{"formula": "C12H17FN2O3", "sg": "P-1, no. 2", "xc": "DFT-HSE06", "calculated band gap [eV]": 4.1}
{"formula": "Y3LiCu2", "sg": "P4/mmm, no. 123", "xc": "PET-MAD-S 1.6 (machine-learned potential)", "shear modulus (Hill average) [GPa]": 27.18, "Young's modulus (Hill average) [GPa]": 68.58, "elastic constant C11 [GPa]": 94.75, "elastic constant C12 [GPa]": 35.18, "elastic constant C13 [GPa]": 29.57, "elastic constant C33 [GPa]": 63.38}
{"formula": "γ-CuBr", "sg": "F-43m, no. 216", "xc": "DFT-r2SCAN", "electron effective mass [m_e]": 0.21, "measured": "electron mass = 0.25 m_e (cubic (Td), single crystal)"}
{"formula": "Be4IrAl", "sg": "F-43m, no. 216", "xc": "DFT (LDA)", "volume [Å³/atom]": 9}
{"formula": "BiTeO4", "sg": "C2, no. 5", "case": "point defect N_O, Wyckoff 4c, x = 0.1, y = 0.3, z = 0.36, in the chemical potential limit that most favors the defect", "xc": "r²SCAN with HSE06 band edges", "formation energy with Fermi level at valence band top (charge +1) [eV]": 3.19, "formation energy with Fermi level at valence band top (charge 0) [eV]": 4.24, "formation energy with Fermi level at valence band top (charge -1) [eV]": 5.55}
{"formula": "Y3GaS6", "sg": "Cmc2_1, no. 36", "case": "point defect S_Ga, in the growth regime where the defect forms most readily", "xc": "r²SCAN with HSE06 band edges", "formation energy with Fermi level at valence band top (charge -3) [eV]": 6.83}
{"formula": "BiAsO4", "sg": "I41/amd", "xc": "DFT-r2SCAN", "energy above hull [meV/atom]": 17, "cohesive energy [eV/atom]": 4.16, "density [g/cm³]": 6.76, "formation energy with spin-orbit coupling [eV/atom]": -1.314, "measured": "BiAsO4 (phase not stated): density = 7.14 g/cm³, formation enthalpy = -795.21 kJ/mol (298.15 K)"}
{"formula": "RhPt3Al", "sg": "Cmcm, no. 63", "xc": "DFT-r2SCAN", "volume [Å³/atom]": 15}
{"formula": "NbPdSi", "sg": "Pnma, no. 62", "xc": "DFT-r2SCAN", "resistivity at 300 K (a) [μΩ cm]": 78, "resistivity at 300 K (b) [μΩ cm]": 83, "resistivity at 300 K (c) [μΩ cm]": 70}
{"formula": "InGa5P6", "sg": "Pmm2, no. 25", "case": "[100], [010] shear strain component = +2.25%", "xc": "DFT-PBEsol", "remark": "doubtful: the k-points may have missed a band edge, or a crossing of bands", "calculated band gap [eV]": 1.3}
{"formula": "BaSeO3", "sg": "P21/m", "xc": "r²SCAN+rVV10", "density [g/cm³]": 5.14, "energy above competing phases [meV/atom]": -142, "cohesive energy [eV/atom]": 4.82}
{"formula": "anti-NiAs-type MoH", "xc": "DFT-PBEsol", "volume [Å³/atom]": 9}
{"formula": "Sc6MnIn2", "sg": "P-62m, no. 189", "xc": "DFT-r2SCAN", "shear modulus [GPa]": 37.4, "Young's modulus [GPa]": 94.5, "Poisson ratio": 0.26, "density [g/cm³]": 4.46, "hydrostatic bulk modulus [GPa]": 65.9, "universal anisotropy index": 0.36}
{"formula": "C12H20Ca2CuN6O22", "sg": "P-1, no. 2", "xc": "r²SCAN+rVV10", "calculated least direct gap [eV]": 1.94}
{"formula": "SrRu2S4O2", "sg": "C2, no. 5", "xc": "MACE-MPA-0 (machine-learned potential)", "remark": "doubtful: it relaxed to a cell whose proportions differ from the given one's by over 8%", "lowest optical phonon at the zone centre (negative if imaginary) [cm⁻¹]": -33.70}
{"formula": "CaHF", "sg": "Pmc2_1, no. 26", "xc": "DFT-HSE06", "formation energy [eV/atom]": -2.3}
{"formula": "ZrCo", "sg": "Pnma", "xc": "DFT-r2SCAN", "mean Bader charge (Zr) [e]": 1.34, "mean Bader charge (Co) [e]": -1.34}
{"formula": "Y4P3S", "sg": "I4/mmm, no. 139", "xc": "DFT-r2SCAN", "width of hyperbolic range [eV]": 0.00, "mean interband ε2 from 800 to 2500 nm": 1.1}
{"formula": "MgTi3C2", "sg": "P6_3/mmc, no. 194", "xc": "DFT-r2SCAN", "volume [Å³/atom]": 14}
{"formula": "RuOF", "sg": "P4_12_12, no. 92", "xc": "DFT-r2SCAN", "formation energy [eV/atom]": -1.3}
{"formula": "Y10RhCd3", "sg": "P6_3/mmc, no. 194", "xc": "DFT-r2SCAN", "mean Bader charge (Rh) [e]": -3.10, "mean Bader charge (Cd) [e]": -2.03}
{"formula": "Sc6Co5Al7", "sg": "P63/mcm", "xc": "DFT-r2SCAN", "site moments (Sc) [μB]": -0.08}
{"formula": "alpha-TiAu", "xc": "DFT-r2SCAN", "highest phonon energy [meV]": 36}
{"formula": "ordered Mo0.75W0.25N", "sg": "P-6m2, no. 187", "case": "under uniaxial strain of +0.8% in the [11-20] direction", "xc": "DFT-PBEsol", "remark": "without LO-TO splitting", "highest zone-center phonon [cm-1]": 591}